Cd₆S₃Se₂Te (space group Cm) / Stillinger-Weber (force field) / cell volume (Z = 2): 652.2 Å³ / volume per atom: 27.17 Å³
Cu3AlO6 (space group Pmma) / r²SCAN / unit-cell volume: 192.6 Å³ / number of atoms in the cell: 20
SnTiO₄ (space group P2/c) / r2SCAN+rVV10 / cell volume (12 atoms): 131.4 Å³
HfO2 (space group P42/nmc) / LAK / volume of the unit cell: 67.59 Å³ / number of formula units Z: 2
InAl₃Ga₁₂Sr₂Ba₂ (space group I4mm) / PET-OMat-S (machine-learned potential) / volume of the conventional unit cell: 927.1 Å³ / number of formula units Z: 2
ZnCaN (space group P4/nmm) / r²SCAN / unit cell volume: 93.84 Å³ / number of formula units Z: 2
TiCuSbTe₂ (space group P-3m1) / r2SCAN+D4 / unit cell volume (Z = 2): 250.3 Å³
HgPb4Se4Te (space group I4mm) / r²SCAN / volume of the unit cell (20 atoms): 595.6 Å³ / volume per atom: 29.78 Å³
SrSCl (space group C2/m) / r2SCAN+U / cell volume V: 534.2 Å³ / number of formula units Z: 4
Cu₄Bi₂Te₃Se₂ (space group R-3m) / HSEsol / cell volume (hexagonal axes, 33 atoms): 793.3 Å³
CoNaCs₂I₆ (space group Fm-3m) / r²SCAN / unit cell volume: 1574 Å³ / number of atoms in the cell: 40
CdCsH₃ (space group Pm-3m) / PBE+D3 / unit cell volume (5 atoms): 79.57 Å³
PtCePO (space group P4/nmm) / SevenNet-0 (machine-learned potential) / unit-cell volume: 134.0 Å³ / number of atoms in the cell: 8
wolframite-type WFeO₄ / r2SCAN+rVV10 / cell volume V (Z = 2): 130.9 Å³
In₂CdS₄ (space group Ama2) / GGA-PBEsol / cell volume (Z = 4): 704.3 Å³
Ag5Pt (space group Cmmm) / HSE / volume of the conventional unit cell: 205.3 Å³ / number of formula units Z: 2